Calculated properties

* IrCrGdO<sub>6</sub> (space group P-31c, No. 163): r2SCAN+U net moment 0.8 μB per atom
* PbPdZr (space group P6<sub>3</sub>/mmc, No. 194), (10-13) facet: r²SCAN work function 3.9 eV
* Cs3Rb2Cl3F2 (space group I4/mmm): r2SCAN+rVV10 energy of formation -2.5 eV per atom
* Ni<sub>2</sub>CuO<sub>4</sub> (space group C2/m, No. 12): r2SCANh net moment 0.1 μB per atom
* BiNbO4 (space group P-1), interstitial H, in the growth that favours it most: r2SCAN with HSE06 band edges (remark: further charges may be stable) formation energy with Fermi level at valence band top (charge +1) -1.66 eV, formation energy with Fermi level at valence band top (charge -1) 4.74 eV
* Rh<sub>3</sub>Mg<sub>2</sub>O<sub>8</sub> (space group C2/m, No. 12): r²SCAN bulk over shear modulus 2.78, longitudinal sound speed 6.00 km/s, transverse sound speed 2.96 km/s, mean sound speed 3.32 km/s, Debye temperature 442 K, minimum lattice thermal conductivity 1.3 W/(m K)
* WNb (space group Fd-3m, No. 227), under uniaxial strain of -3% in the [001] direction, other dimensions fixed: WC calculated band gap 0.0 eV
* GaCdCuS<sub>3</sub> (space group Cm, No. 8), +3% (001) biaxial strain, out-of-plane dimension fixed: GGA-PBEsol lowest optical phonon at the zone centre (negative if imaginary) 62.47 cm⁻¹
* SnNpK<sub>2</sub>S<sub>4</sub> (space group P2/m, No. 10): r2SCAN+rVV10 shifted to the HSE06 gap calculated onset above band gap 0.07 eV, onset of direct absorption at 10 per μm 3.18 eV, direct absorption at 589 nm 4.0 per μm, efficiency of an ideal solar cell 0.5 μm thick by direct absorption 30.8 %
* Sn<sub>3</sub>PbCa<sub>8</sub>O<sub>16</sub> (space group P2/m, No. 10): r²SCAN volume 13 Å³ per atom
* SnSc<sub>3</sub>N (space group Pm-3m, No. 221): r²SCAN reflectance (450 nm) 34 %, reflectance (550 nm) 32 %, reflectance (633 nm) 40 %, reflectance (650 nm) 44 %
* Cu<sub>3</sub>Au(111) in contact with LaOBr(001) (matlockite type): r2SCAN+rVV10 with HSE06 band edges electron barrier 1.80 eV
* Ga<sub>3</sub>Mo<sub>2</sub>Hf<sub>4</sub>C<sub>3</sub> (space group C2/c, No. 15): r²SCAN states at Fermi level with spin-orbit coupling 0.28 per eV per atom
* AlAsO3 (space group R-3): PBE0 energy of formation -2.2 eV per atom
* C<sub>13</sub>H<sub>11</sub>Cl<sub>2</sub>NO<sub>2</sub>S (space group P-1, No. 2): r2SCAN+rVV10 shifted to the HSE06 gap refractive index at long wavelengths 1.80, electronic permittivity 3.25, refractive index at 589 nm 1.85, birefringence at long wavelengths 0.332, birefringence at 589 nm 0.372, Abbe number 23
* amorphous As<sub>23</sub>Se<sub>66</sub>Te<sub>11</sub>: r²SCAN (remark: a learned potential made the glass) static dielectric constant 11.408